First-principles data

Q: What does DFT (r2SCAN) give for monoclinic Sn<sub>2</sub>Ge<sub>3</sub>Si<sub>3</sub> (Cm)?
A: The unit cell volume is 392.0 Å³ and the number of formula units Z is 2.

Task: estimate the PET-OMAD-S (machine-learned potential) result for monoclinic GaIn<sub>2</sub>YN<sub>4</sub> (Pm).
Answer: unit cell volume (8 atoms) 119.2 Å³

Q: What does DFT (r2SCAN) give for monoclinic BiYO<sub>3</sub> (C2/m)?
A: The unit cell volume is 323.8 Å³ and the number of atoms in the cell is 20.

Task: estimate the PET-OMAD-S (machine-learned potential) result for orthorhombic Ag<sub>4</sub>TiMg (Cmmm).
Answer: unit cell volume 200.6 Å³ and number of atoms in the cell 12

Q: What does r²SCAN+D3(BJ) give for monoclinic TaZrHf<sub>2</sub>S<sub>8</sub> (C2/m)?
A: The unit cell volume is 517.3 Å³, the number of formula units Z is 2 and the volume per atom is 21.56 Å³.

Task: estimate the DFT (r2SCAN) result for InAl3Te4 (P63mc).
Answer: unit cell volume 540.3 Å³, number of formula units Z 2 and volume per atom 33.77 Å³

Task: estimate the DFT (r2SCAN) result for orthorhombic Ni<sub>2</sub>K<sub>5</sub>O<sub>6</sub> (Immm).
Answer: unit cell volume 459.2 Å³, number of atoms in the cell 26 and volume per atom 17.66 Å³

Q: What does r²SCAN+U give for tetragonal CrSr<sub>3</sub>SbO<sub>7</sub> (I4mm)?
A: The unit cell volume (Z = 2) is 322.3 Å³.

Q: What does r²SCAN+D3(BJ) give for monoclinic Ti<sub>3</sub>S<sub>4</sub>Te<sub>2</sub> (C2/m)?
A: The unit cell volume (18 atoms) is 413.1 Å³ and the volume per atom is 22.95 Å³.

Task: estimate the r²SCAN+U+rVV10 result for KCu2MnCl8 (P-1).
Answer: unit cell volume (12 atoms) 286.7 Å³

Task: estimate the r²SCAN+rVV10 result for monoclinic MgH<sub>4</sub>S<sub>2</sub>Cl<sub>2</sub> (C2/m).
Answer: unit cell volume (Z = 2) 295.0 Å³

Task: estimate the DFT (r2SCAN) result for orthorhombic Pt<sub>2</sub>RaO<sub>4</sub> (Pnma).
Answer: unit cell volume (Z = 4) 460.6 Å³

Task: estimate the DFT (r2SCAN) result for CsCoRhS3 (P21/m).
Answer: unit cell volume 273.7 Å³ and number of atoms in the cell 12

Task: estimate the optB88-vdW result for tetragonal Pt<sub>2</sub>Pb<sub>2</sub>SSe<sub>3</sub> (P4mm).
Answer: unit cell volume 189.2 Å³ and number of atoms in the cell 8

Task: estimate the rev-vdW-DF2 result for O1-cobalt(IV) oxide (P-3m1).
Answer: unit cell volume (3 atoms) 28.52 Å³

Q: What does MACE-MPA-0 (machine-learned potential) give for Hf3Zr2N4 (C2/m)?
A: The unit cell volume (18 atoms) is 237.4 Å³.

Task: estimate the PET-OMAD-S (machine-learned potential) result for orthorhombic PbLi<sub>2</sub>S<sub>2</sub>Se (Cmc2<sub>1</sub>).
Answer: unit cell volume (Z = 4) 567.5 Å³ and volume per atom 23.65 Å³

Task: estimate the DFT (PBEsol) result for AgHI2 (I4/mcm).
Answer: unit cell volume 390.4 Å³ and number of atoms in the cell 16

Q: What does hybrid DFT (HSE06) give for Pb5SnS3Te3 (P3m1)?
A: The unit cell volume (12 atoms) is 359.0 Å³ and the volume per atom is 29.92 Å³.

Task: estimate the DFT (r2SCAN) result for orthorhombic AuK<sub>2</sub>CsO<sub>2</sub> (Pnnm).
Answer: unit cell volume 294.8 Å³ and number of atoms in the cell 12

Q: What does PET-OMat-S+D3(BJ) (machine-learned potential) give for orthorhombic Ag<sub>2</sub>Na<sub>4</sub>BrCl<sub>5</sub> (Cmmm)?
A: The unit cell volume (24 atoms) is 526.9 Å³.

Q: What does DFT (r2SCAN) give for orthorhombic Pd<sub>4</sub>Pt<sub>3</sub>Hf (Immm)?
A: The unit cell volume is 248.7 Å³ and the number of formula units Z is 2.

Q: What does hybrid DFT (HSE06) give for tetragonal GaInCuAuTe<sub>4</sub> (I-4)?
A: The unit cell volume is 483.7 Å³ and the number of formula units Z is 2.

Q: What does DFT (r2SCAN) give for orthorhombic PtLaGe (Fdd2)?
A: The unit cell volume (Z = 8) is 553.4 Å³.